Computed values

Within r2SCAN+rVV10, Cs$_{4}$MnSe$_{4}$ [Ccce] is found to have a volume of the conventional unit cell of 1423 Å³ and a number of atoms in the cell of 36.

Within r2SCAN meta-GGA, TiPd2Al3 [P4/mmm] is found to have a unit cell volume (6 atoms) of 89.16 Å³.

Within DFT (PBE), RbNa$_{2}$SbS$_{4}$ [I$\bar{4}$2m] is found to have a unit-cell volume (16 atoms) of 475.0 Å³.

Within r2SCAN meta-GGA, SrIn$_{2}$Sn$_{2}$ [I4/mmm] is found to have a volume of the conventional unit cell of 306.0 Å³ and a number of atoms in the cell of 10.

Within r2SCAN meta-GGA, W$_{2}$NiCuAl$_{4}$ [Pmmm] is found to have a unit-cell volume of 110.3 Å³ and a number of atoms in the cell of 8.

Within rev-vdW-DF2, Bi$_{2}$PTe$_{3}$I$_{2}$Br [Cm] is found to have a cell volume V (18 atoms) of 634.1 Å³.

Hf$_{2}$TiRu$_{3}$Al$_{6}$ [Imm2] was studied in r2SCAN meta-GGA, where its unit-cell volume (24 atoms) equals 364.2 Å³.

ordered Mg$_{0.8}$Zn$_{0.2}$O [Immm] was studied in rigid-ion Morse (force field), where its cell volume (20 atoms) equals 188.6 Å³.

Na$_{2}$MgGeTe$_{4}$ [I$\bar{4}$] was studied in r2SCAN meta-GGA, where its unit cell volume (Z = 2) equals 562.4 Å³.

MgCu$_{3}$S$_{4}$ [P4mm] was studied in rev-vdW-DF2, where its cell volume V (Z = 1) equals 145.2 Å³.

Within r2SCAN+D3(BJ), tin ditelluride [R$\bar{3}$m] is found to have a unit cell volume (hexagonal axes) of 286.7 Å³, a number of atoms in the cell of 9 and a volume per atom of 31.86 Å³.

Within r2SCAN meta-GGA, fcc iron (remark: not the ground state; doubtful) is found to have a unit cell volume of 48.36 Å³, a number of atoms in the cell of 4 and a volume per atom of 12.09 Å³.

MgGa$_{2}$TeSe$_{3}$ [P1] was studied in r2SCAN+rVV10, where its unit cell volume equals 187.7 Å³ and its number of atoms in the cell equals 7.

Mg4TaNbN6 [C2] was studied in HSE06 hybrid DFT, where its unit-cell volume equals 247.4 Å³, its number of atoms in the cell equals 24 and its volume per atom equals 10.31 Å³.

Within r2SCAN meta-GGA, ordered Cs$_{0.75}$Na$_{0.25}$Sn [Cmcm] is found to have a unit cell volume of 1532 Å³ and a number of atoms in the cell of 32.

TaCoSi [F-43m] was studied in r2SCAN meta-GGA, where its unit cell volume (12 atoms) equals 174.9 Å³.

Within r2SCAN meta-GGA, Mg$_{2}$CdWN$_{4}$ [Pmn2$_{1}$] is found to have a unit cell volume (Z = 2) of 218.2 Å³.

Within MS-PBEl, LaZr2Ga2 [I4/mmm] is found to have a unit cell volume (Z = 2) of 235.5 Å³.

Within r2SCAN+D3(BJ), TaMoS$_{2}$Se$_{2}$ [P2/m] is found to have a conventional cell volume (Z = 2) of 240.1 Å³ and a volume per atom of 20.01 Å³.

Ba3SiO5 [I4/mcm] was studied in rigid-ion Morse (force field), where its unit cell volume equals 611.5 Å³, its number of formula units Z equals 4 and its volume per atom equals 16.99 Å³.

Within SevenNet-0 (machine-learned potential), CaLa2TiO6 [R-3] is found to have a cell volume V (hexagonal axes) of 419.3 Å³ and a number of formula units Z of 3.

GaInN$_{2}$ [P3m1] was studied in PET-MAD-S 1.6 (machine-learned potential), where its cell volume V equals 53.77 Å³, its number of formula units Z equals 1 and its volume per atom equals 13.44 Å³.

Within BEEF-vdW, rubidium titanyl phosphate [Pna2$_{1}$] is found to have a unit-cell volume (64 atoms) of 930.6 Å³ and a volume per atom of 14.54 Å³.

ScPd$_{5}$In$_{2}$ [I4/mmm] was studied in DFT (PBEsol), where its cell volume V equals 259.6 Å³ and its number of formula units Z equals 2.

La3Te4 [I-43d] was studied in r2SCAN0, where its unit cell volume (Z = 4) equals 908.6 Å³.

Within r2SCAN meta-GGA, Ta$_{5}$NbTe$_{8}$ [Pm] is found to have a unit-cell volume of 367.4 Å³ and a number of formula units Z of 1.

Within r2SCAN meta-GGA, Ca5P8 [C2/m] is found to have a unit cell volume of 585.0 Å³ and a number of formula units Z of 2.

SiSn [Imm2] was studied in DFT (PBEsol), where its volume of the unit cell (8 atoms) equals 226.2 Å³.

Within vdW-DF3-opt2, GaSiAsSe [R3m] is found to have a volume of the unit cell (hexagonal axes, 12 atoms) of 285.7 Å³.

CuS$_{2}$Br [P2$_{1}$/c] was studied in r2SCAN+rVV10, where its cell volume V (16 atoms) equals 370.7 Å³ and its volume per atom equals 23.17 Å³.

HfZn$_{2}$Ge [P4/mmm] was studied in r2SCAN meta-GGA, where its volume of the conventional unit cell (4 atoms) equals 64.24 Å³.

Within r2SCAN meta-GGA, Zr$_{27}$O$_{11}$ [P321] is found to have a volume of the conventional unit cell (Z = 1) of 649.8 Å³.